Simulation summary

## monoclinic C4 Nb1 Sc2 U1 [P2/m, monoclinic]
r²SCAN results
interband imaginary permittivity ε″ at 3 eV: 14
interband imaginary permittivity ε″ at 5 eV: 8.6

## tetragonal Al1 As3 Ga2 [I4̄m2, tetragonal]
GW (G0W0@PBE) results
calculated VBM–CBM gap: 1.72 eV

## C23H32N4 [P1]
r2SCAN+rVV10 results
calculated smallest direct gap: 2.48 eV

## orthorhombic Cd1 O4 Zn3 [Pmn2₁, orthorhombic], aluminum substituting for zinc (Al_Zn), site 2a at 0 0.82 0.5
DD-RSH-CAM results
remark: further charges may be stable
transition level ε(+/0) measured from the VBM: 3.09 eV
donor ionization energy (+/0): 0.02 eV

## LiNpTi2O8 [C2/m]
r²SCAN results
electron effective mass along [100]: 32 m_e

## tetragonal Ba3 In2 O5 Te1 [P4/mmm, tetragonal]
HSE06 + SOC results
300 K conductivity-to-relaxation-time ratio (undoped): 0.00050 ×10¹⁸ per Ω m s
600 K conductivity-to-relaxation-time ratio (undoped): 0.070 ×10¹⁸ per Ω m s
900 K conductivity-to-relaxation-time ratio (undoped): 0.47 ×10¹⁸ per Ω m s

## ScHfSi4 [Amm2]
r²SCAN results
average volume per atom: 16.5 Å³/atom

## triclinic Am1 Bi1 Ca1 O6 Sr1 [P1̄, triclinic]
r²SCAN results
number of 5f electrons per americium atom in filled states: 5.9
occupied Am 5f band center relative to the valence band maximum: -1.33 eV
number of 2p electrons per oxygen atom in filled states: 4.9
occupied O 2p band center relative to the valence band maximum: -2.66 eV

## monoclinic Bi4 Sb3 Te1 (100) [Pm, monoclinic], SbTe termination above Bi
r2SCAN+rVV10 results
E_vac − EF: 4.56 eV

## monoclinic La1 S6 Y3 (101̄) [P2₁/m, monoclinic]
r2SCAN+rVV10 results
E_surf: 0.95 J/m^2

## spinel CuInSnS₄ [Imma, orthorhombic], neutral indium vacancy (V_In)
r²SCAN results
change in total supercell magnetisation on introducing a vacancy: 0.99 Bohr magnetons

## β-quartz-type FePO₄
r2SCAN+U results
remark: has imaginary modes
min. phonon freq. (imag. as negative): -76 cm⁻¹
highest lattice vibrational frequency: 1217 cm⁻¹

## tetragonal Cu1 P1 S3 [P4₂/mnm, tetragonal], P–S exchange defect, charge: 0
r²SCAN results
E_f (close antisite pair): 3.39 eV

## film of YB₂ on InAlP₂(001)
r2SCAN with HSE06 band edges results
remark: this method failed its lab check
barrier height ΦBn: 1.19 eV
barrier height ΦBp: 1.04 eV

## rhombohedral In1 Te8 Zr4 [R3̄m, rhombohedral], neutral interstitial nitrogen atom (Nᵢ), 26-atom cell, from the pure elements
BEEF-vdW results
remark: doubtful: it includes the strain energy of another functional's geometry
energy of formation: 0.00 eV

## orthorhombic Ca2 N5 Np1 Tc1 [Cmc2₁, orthorhombic]
r²SCAN results
magnitude of the Np spin magnetic moment with spin-orbit coupling: 1.06 Bohr magnetons

## tetragonal Ba1 In6 Pb2 [P4/mmm, tetragonal]
PET-OMAD-S (machine-learned potential) results
remark: doubtful: it relaxed to a cell whose proportions differ from the given one's by over 8%; without LO-TO splitting
highest Γ-point phonon frequency: 111 cm⁻¹

## rhombohedral Li2 Si1 [R3̄m, rhombohedral]
r²SCAN results
average Bader volume per Li atom: 3.9 Å³
average Bader volume per Si atom: 42.6 Å³

## tetragonal Al3 Ge3 Nb2 Ni4 [I4/mmm, tetragonal], at 20 GPa
r²SCAN results
average volume per atom: 12.2 Å³/atom

## monoclinic Fe2 O7 V2 [C2/m, monoclinic]
r2SCAN+U results
single-crystal elastic constant C11: 164 GPa
single-crystal elastic constant C12: 95.6 GPa
single-crystal elastic constant C13: 105 GPa
single-crystal elastic constant C22: 132 GPa
single-crystal elastic constant C23: 102 GPa
single-crystal elastic constant C33: 174 GPa

## tetragonal Al1 Mo1 V4 [P4/mmm, tetragonal], at 2 GPa
HSE results
average volume per atom: 13.6 Å³/atom

## RbK3Cu2As2 [Pm], neutral As vacancy (8-fold site), 32-atom cell, from the pure elements
PET-OMat-S (machine-learned potential) results
remark: doubtful: a label or description may not fit the structure that was computed
energy of formation: 3.01 eV

## orthorhombic La3 Mg2 Zn9 [Immm, orthorhombic]
r²SCAN results
G: 31.4 GPa
Young's modulus: 80.8 GPa
Poisson coefficient: 0.29
volumetric mass density: 6.16 g cm⁻³
bulk modulus: 62.9 GPa
A^U: 0.48

## InGaZnO4 glass, tantalum atom occupying a gallium site, mean over sites, Fermi level at the valence band's top, against bcc Ta and α-Ga
r²SCAN results
remark: the same calculation in HSE06 failed its lab check; a learned potential made the glass
defect formation enthalpy in charge state +2: -5.82 eV
defect formation enthalpy in charge state 0: -1.51 eV